{"compound": "Sm₆Bi₂O₇", "space_group": "P4̄m2, No. 115", "method": "r2SCAN+rVV10", "E_form [eV per atom]": -3.15}
{"compound": "BiGaTe₃", "space_group": "R3m, No. 160", "method": "PET-OMAD-S (machine-learned potential)", "E_form [eV per atom]": -0.03}